{"formula": "C₃GeMoTi", "sg": "P3m1, No. 156", "case": "(0001) plane strained biaxially by -0.8%", "xc": "r²SCAN", "strain normal to the (0001) plane [%]": 0.754}
{"formula": "LaBr₂ (lanthanum dibromide)", "sg": "R3m, No. 160", "case": "(0001) plane strained biaxially by +1.2%", "xc": "r2SCAN+D3(BJ)", "strain normal to the (0001) plane [%]": -0.858}
{"formula": "In₆O₁₂W", "sg": "R3̄, No. 148", "case": "(0001) plane strained biaxially by -3%", "xc": "r²SCAN", "strain normal to the (0001) plane [%]": 2.912}
{"formula": "ordered Mg₀.₃₇₅Hg₀.₁₂₅Zn₀.₅Se", "sg": "P3m1, No. 156", "case": "(0001) plane strained biaxially by -2%", "xc": "HSE06", "strain normal to the (0001) plane [%]": 1.451}